Calculated properties

BaPbSn2O6 in I-42m by DFT (PBE) -> cell volume (Z = 2) 287.4 Å³
alpha-tin by DFT (PBEsol) -> cell volume (8 atoms) 279.4 Å³
C15 HfV2 in Fd-3m by PET-MAD-S 1.6 (machine-learned potential) -> cell volume (Z = 8) 392.2 Å³
Cs2MnS2 in Ibam by DFT (PBE) -> cell volume (Z = 4) 679.5 Å³
ordered Na0.8Li0.2I in No. 71 by HSE06 hybrid DFT -> cell volume (20 atoms) 654.3 Å³
CeN2Pm in No. 166 by r2SCAN meta-GGA -> cell volume (hexagonal axes) 394.8 Å³, number of atoms in the cell 24, volume per atom 16.45 Å³
Ca3MoO6 in No. 12 by r2SCAN meta-GGA -> cell volume 262.3 Å³, number of formula units Z 2
Ge5Si in No. 55 by r²SCANh -> cell volume 545.8 Å³, number of atoms in the cell 24
Fe6Ge6Re in No. 191 by DFT (PBEsol) -> cell volume (Z = 1) 164.9 Å³, volume per atom 12.69 Å³
chalcopyrite silver gallium selenide in No. 122 by vdW-DF3-opt1 -> cell volume 393.5 Å³, number of atoms in the cell 16
As2O5 in P212121 by r²SCAN+rVV10 -> cell volume 338.0 Å³, number of atoms in the cell 28, volume per atom 12.07 Å³
MgPb2SnTe4 in No. 10 by r2SCAN meta-GGA -> cell volume (8 atoms) 257.0 Å³